Simulation summary

r2SCAN predicts that HSbSrZn in P3m1, trigonal has a calculated smallest valence-to-conduction band separation at the same k-point of 1.86 eV.
r2SCAN+rVV10 gives GeTeZr in P4/nmm, tetragonal an E_form of -0.92 eV per atom.
RPBE predicts that KTaO3 in Pm-3m (-2.4% biaxial strain in the (001) plane) has a calculated VBM–CBM gap of 2.20 eV. Measurements on KTaO3 (Pm-3m) find a band gap of 3.6 eV (n-type).
CHGNet 0.3.0 (machine-learned potential) predicts that α-Zr in P6₃/mmc, hexagonal (biaxial ε∥ = -1%, (0001) plane) has an E_strained − E_unstrained of 1.132 meV/atom and a half-trace of the in-plane stress tensor (compression negative) of -0.941 GPa.
r2SCAN+rVV10 predicts that Sr4BiNTe in I4mm has a density ρ of 5.30 g cm⁻³, an E_compound − E_competing phases of 31 meV/atom and a cohesive energy of 3.86 eV per atom.
HSE06 predicts that Na2TiTeO6 in R3 has a calculated smallest valence-to-conduction band separation at the same k-point of 4.59 eV, a calculated fundamental gap including spin–orbit effects of 4.49 eV, a density ρ of 4.24 g cm⁻³ and an E_compound − E_competing phases of -35 meV/atom.
HSE06+D3 predicts that BiBrTe in P3m1, trigonal has a cell volume per atom of 32.9 Å3/atom.
r2SCAN predicts that CaN₂Zn₂ in P-3m1, trigonal has a cell volume per atom of 12.3 Å3/atom.
HSE06 gives Ho₂O₃ in C2/m, monoclinic (remark: 4f levels left out) a calculated smallest valence-to-conduction band separation at the same k-point of 5.84 eV. Experiment gives Ho2O3 (Ia-3) a band gap of 5.42 eV.
PBEsol gives AsGa₃P₂ in I-4m2, tetragonal an average electron effective mass of 0.09 m0.
r2SCAN+rVV10 predicts that Ag₂KS₄Ta in Ama2, orthorhombic has a density ρ of 4.39 g cm⁻³, an E_compound − E_competing phases of 28 meV/atom and a cohesive energy of 4.33 eV per atom.
HSE06 gives In₆O₁₂W in R-3, rhombohedral a calculated smallest valence-to-conduction band separation at the same k-point of 3.72 eV.
Boltzmann equation in PET-MAD, on a structure that the potential relaxed and DFT didn't gives BeO₄Rh₂ in Fd-3m, cubic (temperature: 300) an average lattice thermal conductivity at 300 K from the Boltzmann transport equation with a machine-learned potential of 28.35 W m-1 K-1, a κph at 300 K along the most thermally conductive direction, from the BTE using a machine learning potential (MLP) of 28.35 W m-1 K-1, a phonon thermal conductivity κph in the direction where it is lowest, from the Boltzmann equation with an ML potential at 300 K of 28.35 W m-1 K-1, an anisotropy factor κ_lat(max)/κ_lat(min) at T = 300 K from the BTE with MLIP force constants of 1.00, a κL,avg (300 K, isotopically pure, BTE, MLIP) of 28.40 W m-1 K-1 and a mode-averaged relative phonon linewidth ⟨Γ/ω⟩ (MLFF + BTE, 300 K) of 0.7 %.
PBEsol gives TaNbC in P3m1 (on the lattice of TaNbN) a basal-plane ρλ of 21.80 10⁻¹⁶ Ω m² and a (ρλ)_c of 21.50 10⁻¹⁶ Ω m².
PBE gives Cs2Pt3Te2Se2 in R3m a density ρ of 6.57 g cm⁻³, an E_compound − E_competing phases of 15 meV/atom and a cohesive energy of 3.79 eV per atom.
HSE06 predicts that SrCd2BrCl5 in P3m1 has a calculated smallest valence-to-conduction band separation at the same k-point of 4.42 eV.